Computed values

stannite Cu2HgSnTe4, Cu-on-Sn antisite (Cu_Sn), Δμ at the growth limit of lowest defect ΔHf; r2SCAN+rVV10 with HSE06 band edges (remark: further charges may be stable); E_form at the VBM (q = 0): 1.41 eV; E_form at the VBM (q = -1): 1.44 eV; E_form at the VBM (q = -2): 1.76 eV
CdZn4Se4S (Imm2, #44), vacant Se site (Va_Se), 4d site at (0, 0.3, 0.27), at the chemical potential limit giving the lowest defect formation energy; r2SCAN with HSE06 band edges (remark: further charges may be stable); E_form at the VBM (q = +2): -0.53 eV; E_form at the VBM (q = +1): 1.38 eV; E_form at the VBM (q = 0): 2.39 eV
wurtz-stannite Li2CdSiS4, vacant Si site (Va_Si), Δμ at the growth limit of lowest defect ΔHf; r2SCAN with HSE06 band edges (remark: further charges may be stable); E_form at the VBM (q = -3): 9.99 eV; E_form at the VBM (q = -4): 13.41 eV
BaAg2SnSeS3 (P1, #1), H at an interstitial site (H_i), Δμ at the growth limit of lowest defect ΔHf; r2SCAN+rVV10 with HSE06 band edges; E_form at the VBM (q = +1): 1.39 eV; E_form at the VBM (q = 0): 2.01 eV; E_form at the VBM (q = -1): 2.12 eV
SrAl2Sb2O7 (R32), Li on Sr's site, in the growth that favours it most; r2SCAN with HSE06 band edges (remark: further charges may be stable); E_form at the VBM (q = 0): 3.49 eV; E_form at the VBM (q = -1): 4.72 eV
Zn2Sn2As3N (C2, #5), Sb incorporated on the Sn sublattice (Sb_Sn), in equilibrium with the host's decomposition products; r2SCAN with HSE06 band edges; E_form at the VBM (q = +1): 0.60 eV; E_form at the VBM (q = 0): 0.88 eV
Y3Au3Sb4 (I-43d), Au on Y's site, in the growth that favours it most; r2SCAN with HSE06 band edges (remark: further charges may be stable); E_form at the VBM (q = 0): 1.91 eV; E_form at the VBM (q = -1): 2.04 eV; E_form at the VBM (q = -2): 2.19 eV
ZnTe (P63mc), Te on Zn's site, site 2b at 1/3 2/3 0.75, in the growth that favours it most; r2SCAN+rVV10 with HSE06 band edges (remark: further charges may be stable); E_form at the VBM (q = +2): 1.14 eV; E_form at the VBM (q = +1): 1.31 eV; E_form at the VBM (q = 0): 1.79 eV; E_form at the VBM (q = -1): 3.29 eV; E_form at the VBM (q = -2): 4.64 eV
HgZn2S3 (Fdd2), Zn on Hg's site, in the growth that favours it most; r2SCAN with HSE06 band edges; E_form at the VBM (q = +2): 0.63 eV; E_form at the VBM (q = 0): -0.05 eV
diamond cubic Si (Fd-3m), Pt on Si's site, in the growth that favours it most; r2SCAN with HSE06 band edges; E_form at the VBM (q = +2): 1.22 eV; E_form at the VBM (q = +1): 1.20 eV; E_form at the VBM (q = 0): 1.55 eV; E_form at the VBM (q = -1): 2.59 eV; E_form at the VBM (q = -2): 4.01 eV
NdBi2O4Br (P4/mmm, #123), Br-on-O antisite (Br_O), Δμ at the growth limit of lowest defect ΔHf; r2SCAN with HSE06 band edges (remark: further charges may be stable); E_form at the VBM (q = +1): 0.73 eV; E_form at the VBM (q = 0): 2.87 eV
scheelite-type lutetium orthovanadate (I41/a, #88), Zr incorporated on the Lu sublattice (Zr_Lu), Δμ at the growth limit of lowest defect ΔHf; r2SCAN with HSE06 band edges (remark: further charges may be stable); E_form at the VBM (q = +1): -2.84 eV; E_form at the VBM (q = 0): 0.49 eV
Cu2ZnSiS4 (Pmn21), Mg on Cu's site, in the growth that favours it most; r2SCAN with HSE06 band edges; E_form at the VBM (q = +1): -0.15 eV
SrGaAlS4 (P4/nbm, #125), vacant S site (Va_S), Δμ at the growth limit of lowest defect ΔHf; r2SCAN with HSE06 band edges (remark: further charges may be stable); E_form at the VBM (q = +2): -1.34 eV; E_form at the VBM (q = +1): 0.29 eV; E_form at the VBM (q = 0): 1.78 eV
AgIn(SO4)2 (C2/m, #12), Cl incorporated on the O sublattice (Cl_O), Wyckoff position 4i (0.27, 0, 0.11), at the chemical potential limit that most favours the defect; r2SCAN with HSE06 band edges; E_form at the VBM (q = +1): 0.27 eV; E_form at the VBM (q = -1): 4.44 eV
wolframite-type scandium tantalate, Pr incorporated on the Sc sublattice (Pr_Sc), Δμ at the growth limit of lowest defect ΔHf; r2SCAN with HSE06 band edges (remark: further charges may be stable); E_form at the VBM (q = +4): -1.65 eV; E_form at the VBM (q = +2): 0.01 eV; E_form at the VBM (q = 0): 0.98 eV
Y3BiO3 (C2/m, #12), Cl incorporated on the O sublattice (Cl_O), Wyckoff position 4i (0.06, 0, 0.19), at the chemical potential limit that most favours the defect; r2SCAN with HSE06 band edges; E_form at the VBM (q = +1): 1.13 eV; E_form at the VBM (q = 0): 1.32 eV; E_form at the VBM (q = -1): 1.64 eV
MgGaF5 (C2221, #20), Er incorporated on the Mg sublattice (Er_Mg), Δμ at the growth limit of lowest defect ΔHf; r2SCAN with HSE06 band edges; E_form at the VBM (q = +1): -4.50 eV; E_form at the VBM (q = 0): 2.34 eV; E_form at the VBM (q = -1): 9.96 eV
BiIn3S4 (Cc), Sn on In's site, site 4a at 0.03 0.39 0.78, in the growth that favours it most; r2SCAN+rVV10 with HSE06 band edges; E_form at the VBM (q = +1): -0.82 eV; E_form at the VBM (q = 0): 0.37 eV
ordered Cd0.5Zn0.5S (Pna21, #33), In incorporated on the Cd sublattice (In_Cd), Δμ at the growth limit of lowest defect ΔHf; r2SCAN with HSE06 band edges (remark: further charges may be stable); E_form at the VBM (q = +1): -1.64 eV; E_form at the VBM (q = -1): 3.79 eV
BaSb2Se4 (P21/c, #14), Sn incorporated on the Sb sublattice (Sn_Sb), 4e (0.4, 0.03, 0.59), under optimal growth conditions for forming this defect; r2SCAN+rVV10 with HSE06 band edges (remark: further charges may be stable); E_form at the VBM (q = +1): -0.20 eV; E_form at the VBM (q = -1): 0.82 eV
diopside (CaMgSi2O6) (C2/c), La on Ca's site, in the growth that favours it most; r2SCAN with HSE06 band edges (remark: further charges may be stable); E_form at the VBM (q = +1): -3.86 eV
kermesite (antimony oxysulfide), S-on-O antisite (S_O), Wyckoff position 2i (0.07, 0.91, 0.07), at the chemical potential limit that most favours the defect; r2SCAN+rVV10 with HSE06 band edges (remark: further charges may be stable); E_form at the VBM (q = -2): 5.48 eV
anti-CdCl2-type cesium oxide, K incorporated on the Cs sublattice (K_Cs), Δμ at the growth limit of lowest defect ΔHf; r2SCAN+rVV10 with HSE06 band edges; E_form at the VBM (q = 0): 0.23 eV; E_form at the VBM (q = -1): 2.50 eV; E_form at the VBM (q = -2): 5.55 eV
BaCaMgAsP (Cmc21), O on P's site, in the growth that favours it most; r2SCAN+rVV10 with HSE06 band edges; E_form at the VBM (q = +1): 1.03 eV; E_form at the VBM (q = 0): 2.21 eV; E_form at the VBM (q = -1): 4.14 eV
ilmenite-type zinc metastannate (R-3, #148), Sn-on-Zn antisite (Sn_Zn), Δμ at the growth limit of lowest defect ΔHf; r2SCAN with HSE06 band edges (remark: further charges may be stable); E_form at the VBM (q = +2): -5.73 eV; E_form at the VBM (q = +1): -2.44 eV
BiSb3Te6 (R-3m), interstitial Bi, in the growth that favours it most; r2SCAN+rVV10 with HSE06 band edges (remark: further charges may be stable); E_form at the VBM (q = +3): 1.18 eV
AgBiP2S6 (P-1, #2), As incorporated on the S sublattice (As_S), Wyckoff position 2i (0.32, 0.3, 0.03), at the chemical potential limit that most favours the defect; r2SCAN+rVV10 with HSE06 band edges; E_form at the VBM (q = +1): 0.28 eV; E_form at the VBM (q = 0): 1.18 eV; E_form at the VBM (q = -1): 1.73 eV
α-silicon nitride, Cr at an interstitial site (Cr_i), Δμ at the growth limit of lowest defect ΔHf; r2SCAN with HSE06 band edges (remark: further charges may be stable); E_form at the VBM (q = +3): -2.44 eV; E_form at the VBM (q = +2): -2.37 eV; E_form at the VBM (q = +1): -0.31 eV; E_form at the VBM (q = 0): 5.12 eV; E_form at the VBM (q = -1): 10.55 eV; E_form at the VBM (q = -2): 15.76 eV
hafnium tetraiodide (C2/c, #15), Zr incorporated on the Hf sublattice (Zr_Hf), Δμ at the growth limit of lowest defect ΔHf; r2SCAN+rVV10 with HSE06 band edges; E_form at the VBM (q = 0): 0.21 eV; E_form at the VBM (q = -1): 2.86 eV; E_form at the VBM (q = -2): 6.49 eV
Mg3WN4 (Pmn21), Mg vacancy, site 2a at 0 0.16 0, in the growth that favours it most; r2SCAN with HSE06 band edges; E_form at the VBM (q = +3): 5.07 eV; E_form at the VBM (q = -1): 6.94 eV; E_form at the VBM (q = -2): 8.56 eV
ThOSe (P4/nmm), interstitial Se, in the growth that favours it most; r2SCAN with HSE06 band edges (remark: further charges may be stable); E_form at the VBM (q = +2): 3.48 eV; E_form at the VBM (q = +1): 3.89 eV; E_form at the VBM (q = 0): 4.19 eV; E_form at the VBM (q = -1): 6.56 eV; E_form at the VBM (q = -2): 8.21 eV